Calculated properties

LaMn₄Al₈ in I4/mmm, no. 139 | DFT (LDA) (remark: other calculations of this phase find no net moment) | net moment 9.06 μB/formula unit
Co4NiAu in P4/mmm | r²SCAN-L (remark: another spin order may be lower) | net moment 7.6 μB/formula unit
Ni2SiP3 in Pm | DFT (LDA) | net moment 0.00 μB/formula unit
ScSi3 in Pm-3m | DFT-PBE | net moment 0.00 μB/formula unit
AuZn₁₆Ge₈Si₈As₃₁ in P1, no. 1 | r²SCANh | net moment 0.00 μB/formula unit
GeBrF in Pnma, no. 62 | rev-vdW-DF2 | net moment 0.00 μB/formula unit
CuFeZr₂F₁₁ in C2/m, no. 12 | PBE+U (remark: another spin order may be lower) | net moment 4.00 μB/formula unit
UCoGe in Pnma, no. 62 | DFT-r2SCAN | net moment 1.14 μB/formula unit
Cr₄GeC₂As in P6̄m2, no. 187 | DFT-r2SCAN | net moment 0.10 μB/formula unit
CrCo₂ in Cmcm, no. 63 | DFT-r2SCAN | net moment 0.00 μB/formula unit
Cd₃MnAs₂I₂ in P3m1, no. 156 | DFT-HSE06 (remark: another spin order may be lower) | net moment 5.00 μB/formula unit
Sr₄MgIn₃ in R3̄m, no. 166 | DFT-r2SCAN | net moment 0.00 μB/formula unit